WAl14 (P42/mnm) was studied in DFT-r2SCAN, where its absorption of a small sphere in water (400 to 700 nm) equals 6.0 μm²/μm³ and its absorption of a small sphere in water (700 to 1350 nm) equals 1.9 μm²/μm³.
Within DFT-r2SCAN, ZnFe4 (I4/m) is found to have an absorption of a small sphere in water (400 to 700 nm) of 18 μm²/μm³ and an absorption of a small sphere in water (700 to 1350 nm) of 5.7 μm²/μm³.
Ga2CuRhLa (P4/nmm) was studied in DFT-r2SCAN, where its absorption of a small sphere in water (400 to 700 nm) equals 21 μm²/μm³ and its absorption of a small sphere in water (700 to 1350 nm) equals 4.9 μm²/μm³.
AuAg3Ca3 (R-3) was studied in DFT-r2SCAN, where its absorption of a small sphere in water (400 to 700 nm) equals 38 μm²/μm³ and its absorption of a small sphere in water (700 to 1350 nm) equals 4.2 μm²/μm³.
Within DFT-r2SCAN, Al2ZnPt (Cmcm) is found to have an absorption of a small sphere in water (400 to 700 nm) of 13 μm²/μm³ and an absorption of a small sphere in water (700 to 1350 nm) of 4.7 μm²/μm³.
Within DFT-r2SCAN, Sr2MgCu6Zn (C2/m) is found to have an absorption of a small sphere in water (400 to 700 nm) of 30 μm²/μm³ and an absorption of a small sphere in water (700 to 1350 nm) of 4.5 μm²/μm³.
ZnIr2Ta (I4/mmm) was studied in DFT-r2SCAN, where its absorption of a small sphere in water (400 to 700 nm) equals 9.3 μm²/μm³ and its absorption of a small sphere in water (700 to 1350 nm) equals 3.1 μm²/μm³.
Within DFT-r2SCAN, Ga4Zn4Y3 (Immm) is found to have an absorption of a small sphere in water (400 to 700 nm) of 10 μm²/μm³ and an absorption of a small sphere in water (700 to 1350 nm) of 4.2 μm²/μm³.
Within DFT-r2SCAN, RhHf2As (P21/m) is found to have an absorption of a small sphere in water (400 to 700 nm) of 13 μm²/μm³ and an absorption of a small sphere in water (700 to 1350 nm) of 6.4 μm²/μm³.
Te (Pm-3m) was studied in r²SCAN+rVV10, where its absorption of a small sphere in water (400 to 700 nm) equals 1.4 μm²/μm³ and its absorption of a small sphere in water (700 to 1350 nm) equals 0.24 μm²/μm³.
Within DFT-r2SCAN, V6CrGe (Amm2) is found to have an absorption of a small sphere in water (400 to 700 nm) of 10 μm²/μm³ and an absorption of a small sphere in water (700 to 1350 nm) of 3.6 μm²/μm³.
Au5Pd2La5 (C2/m) was studied in DFT-r2SCAN, where its absorption of a small sphere in water (400 to 700 nm) equals 25 μm²/μm³ and its absorption of a small sphere in water (700 to 1350 nm) equals 6.0 μm²/μm³.
Within DFT-r2SCAN, YNiPd (Imma) is found to have an absorption of a small sphere in water (400 to 700 nm) of 16 μm²/μm³ and an absorption of a small sphere in water (700 to 1350 nm) of 4.2 μm²/μm³.
La2Rh3AgAs4 (P-4m2) was studied in DFT-r2SCAN, where its absorption of a small sphere in water (400 to 700 nm) equals 17 μm²/μm³ and its absorption of a small sphere in water (700 to 1350 nm) equals 7.8 μm²/μm³.
Ti2VCo3 (P-3m1) was studied in DFT-r2SCAN, where its absorption of a small sphere in water (400 to 700 nm) equals 7.1 μm²/μm³ and its absorption of a small sphere in water (700 to 1350 nm) equals 5.2 μm²/μm³.
Rh2Ba2GeSi (P4mm) was studied in r²SCAN+rVV10, where its absorption of a small sphere in water (400 to 700 nm) equals 20 μm²/μm³ and its absorption of a small sphere in water (700 to 1350 nm) equals 7.2 μm²/μm³.
Pt2Rh7 (P-31m) was studied in DFT-r2SCAN, where its absorption of a small sphere in water (400 to 700 nm) equals 6.8 μm²/μm³ and its absorption of a small sphere in water (700 to 1350 nm) equals 1.4 μm²/μm³.
CaLaMg2 (P4/mmm) was studied in DFT-r2SCAN, where its absorption of a small sphere in water (400 to 700 nm) equals 27 μm²/μm³ and its absorption of a small sphere in water (700 to 1350 nm) equals 6.3 μm²/μm³.
TaW (P21/m) was studied in DFT-r2SCAN, where its absorption of a small sphere in water (400 to 700 nm) equals 13 μm²/μm³ and its absorption of a small sphere in water (700 to 1350 nm) equals 5.0 μm²/μm³.
Within DFT-r2SCAN, La8Si5As (I-4) is found to have an absorption of a small sphere in water (400 to 700 nm) of 15 μm²/μm³ and an absorption of a small sphere in water (700 to 1350 nm) of 5.8 μm²/μm³.
PdPtAgAu (R3m) was studied in DFT-r2SCAN, where its absorption of a small sphere in water (400 to 700 nm) equals 20 μm²/μm³ and its absorption of a small sphere in water (700 to 1350 nm) equals 3.4 μm²/μm³.
Within DFT-r2SCAN, Sc3MnRh4 (P4/mmm) is found to have an absorption of a small sphere in water (400 to 700 nm) of 20 μm²/μm³ and an absorption of a small sphere in water (700 to 1350 nm) of 5.1 μm²/μm³.